Computed values

HSE06 predicts that NiGe(101)/Ge(111) interface with N substituted for Ge (1.79×10¹⁴ per cm²) (remark: another sort of site lies lower; an idealized interface; the same calculation in r2SCAN failed its lab check) has an electron Schottky barrier height of 0.61 eV and a Schottky barrier height to p-type material, φBp of 0.14 eV. r2SCAN+rVV10 with HSE06 band edges predicts that Sb(0001) on MgSiN2(100) (β-NaFeO2 structure) has an Ec − EF at the interface of 3.21 eV.